Computed values

Compound & Space group & System & Functional & Result \\
\hline
tetragonal Co$_2$IrNi$_5$ & I4/mmm & - & PET-OMat-S (machine-learned potential) & Debye temperature from elastic constants 445.9 K \\
V2MoO8 & Cmm2 & +2% biaxial strain in the (010) plane, other dimensions held & HSE06 hybrid DFT & computed minimum vertical band gap 2.586 eV \\